DFT results

Compound & Symmetry & Theory & Result \\
\hline
FeTiV4 & C2/m & r2SCAN meta-GGA & average QTAIM charge of Ti 0.99 e; average QTAIM charge of V 0.07 e; average QTAIM charge of Fe -1.28 e \\
CuGaHf2 & Amm2 & r2SCAN meta-GGA & average QTAIM charge of Hf 1.26 e; average QTAIM charge of Cu -1.25 e; average QTAIM charge of Ga -1.27 e \\
pentlandite-type Co8RhS8 & - & r2SCAN meta-GGA & average QTAIM charge of Co 0.52 e; average QTAIM charge of Rh 0.49 e; average QTAIM charge of S -0.58 e \\
Al2La6N & Fm-3m & r2SCAN meta-GGA & average QTAIM charge of La 0.89 e; average QTAIM charge of Al -1.71 e; average QTAIM charge of N -1.79 e \\
Li2HfZrIr2Ge2 & P-4m2 & r2SCAN meta-GGA & average QTAIM charge of Li 0.84 e; average QTAIM charge of Hf 1.56 e; average QTAIM charge of Zr 1.52 e; average QTAIM charge of Ir -1.96 e; average QTAIM charge of Ge -0.42 e \\
Ag7Al4Mg & P-3m1 & r2SCAN meta-GGA & average QTAIM charge of Mg 1.60 e; average QTAIM charge of Ag -0.77 e; average QTAIM charge of Al 0.95 e \\
HfInSe2 & R3m & r2SCAN+rVV10 & average QTAIM charge of In 0.37 e; average QTAIM charge of Hf 1.95 e; average QTAIM charge of Se -1.16 e \\
Pd6Pt2V3 & P-1 & r2SCAN meta-GGA & average QTAIM charge of V 1.20 e; average QTAIM charge of Pd -0.35 e; average QTAIM charge of Pt -0.74 e \\